Within r2SCAN, KBaSbO₄ (space group I4mm) is found to have a first-neighbor distance r(Sb–O) of 1.92 angstrom, a first-neighbor distance r(Ba–O) of 2.61 angstrom and a first-neighbor distance r(K–O) of 2.74 angstrom.
Within r2SCAN, YIrCuSi₂ (space group I4̄m2) is found to have a shortest Si–Si bond length of 2.38 angstrom, a first-neighbor distance r(Cu–Si) of 2.39 angstrom, a first-neighbor distance r(Ir–Si) of 2.39 angstrom and a first-neighbor distance r(Y–Si) of 3.09 angstrom.
YIrO₄ (space group P2₁/c) was studied in r2SCAN, where its first-neighbor distance r(Ir–O) equals 1.91 angstrom and its first-neighbor distance r(Y–O) equals 2.18 angstrom.
Li₃ScCd₄ (space group P4/mmm) was studied in r2SCAN, where its first-neighbor distance r(Li–Cd) equals 2.85 angstrom and its first-neighbor distance r(Sc–Cd) equals 3.07 angstrom.
Within r2SCAN, Ba₃Pd₇In₂ (space group R3̄m) is found to have a first-neighbor distance r(Pd–In) of 2.71 angstrom, a shortest Pd–Pd bond length of 2.82 angstrom, a first-neighbor distance r(Ba–Pd) of 3.32 angstrom and a first-neighbor distance r(Ba–In) of 3.38 angstrom.
laurionite-type barium hydroxide iodide was studied in r2SCAN+rVV10, where its first-neighbor distance r(O–H) equals 0.97 angstrom, its first-neighbor distance r(Ba–O) equals 2.61 angstrom and its first-neighbor distance r(H–I) equals 3.15 angstrom.
Within r2SCAN+rVV10, CeHgBr₆ (space group P3̄1m) is found to have a first-neighbor distance r(Ce–Br) of 2.80 angstrom and a first-neighbor distance r(Hg–Br) of 2.82 angstrom.
SrScPt₂Cu (space group I4̄m2) was studied in r2SCAN, where its first-neighbor distance r(Pt–Cu) equals 2.65 angstrom, its first-neighbor distance r(Sc–Pt) equals 2.65 angstrom and its first-neighbor distance r(Sr–Pt) equals 3.22 angstrom.